{"formula": "hexagonal Hf2ZrTiN4", "sg": "P-6m2", "xc": "DFT (PBEsol)", "bulk modulus [GPa]": 274}
{"formula": "triclinic Y6NiBr10", "sg": "P-1", "xc": "r2SCAN+rVV10", "nearest neighbours (Y–Ni) [Å]": 2.60, "nearest neighbours (Y–Br) [Å]": 2.80}
{"formula": "SmMnSi2", "sg": "Cmcm", "case": "(150) surface, ending in Mn over 2 Si", "xc": "DFT (r2SCAN)", "surface energy [J/m²]": 1.18}
{"formula": "tetragonal TiMoCu", "sg": "P4/nmm", "case": "(100)-plane biaxial strain: -0.75%", "xc": "hybrid DFT (HSE06)", "density of states within about 0.2 eV of the Fermi level [states/eV per atom]": 0.378}
{"formula": "FePtNi4", "sg": "P2/m", "xc": "DFT (r2SCAN)", "bulk modulus [GPa]": 217}
{"formula": "monoclinic Ca3Al2Sb4", "sg": "C2/c", "xc": "r2SCAN+rVV10 shifted to the HSE06 gap", "calculated onset above band gap [eV]": 0.84, "onset of direct absorption at 10 per μm [eV]": 2.21, "direct absorption at 589 nm [per μm]": 8.5, "efficiency of an ideal solar cell 0.5 μm thick by direct absorption [%]": 14.1}
{"formula": "cubic PdGa2F6", "sg": "Fm-3m", "xc": "SevenNet-l3i5 (machine-learned potential)", "remark": "without LO-TO splitting", "highest zone-center phonon [cm⁻¹]": 575}
{"formula": "hexagonal LaNb6Sn6", "sg": "P6/mmm", "xc": "DFT (r2SCAN)", "mean Bader charge (La) [e]": 1.35, "mean Bader charge (Nb) [e]": 0.48, "mean Bader charge (Sn) [e]": -0.71}